formula; symmetry; method; result
InHfS2; P3m1; r²SCAN+rVV10; "ΔE_hull 58 meV atom⁻¹; cohesive energy of the solid 5.17 eV atom⁻¹; density of states at the Fermi level 0.41 per eV per atom; bare linear specific-heat coefficient γb 3.88 mJ/(mol K²); ρ_calc 6.28 g/cm^3; formation energy with SOC -1.293 eV atom⁻¹"
MnGa4; Im-3m, cubic; r²SCAN; "heat capacity at 50 K and constant volume 39.0 J/(mol K); heat capacity at 100 K and constant volume 78.0 J/(mol K); heat capacity at 200 K and constant volume 107.5 J/(mol K); heat capacity at 298 K and constant volume 116.5 J/(mol K); heat capacity at 600 K and constant volume 122.5 J/(mol K); heat capacity at 1000 K and constant volume 124.0 J/(mol K)"